Computed values

When the 155Gd Mössbauer parameters of trigonal GdYPBr2 (space group P3m1, trigonal) is calculated with r²SCAN+rVV10, the gadolinium isomer shift δ_IS (rel. to source in SmPd3 matrix) is 0.58 mm/s, the nuclear quadrupole coupling constant of gadolinium is 0.09 mm/s, the principal EFG component V_zz at the Gd site is 0.20 ×10²¹ V/m² and the (V_xx − V_yy)/V_zz at the Gd site is 0.62.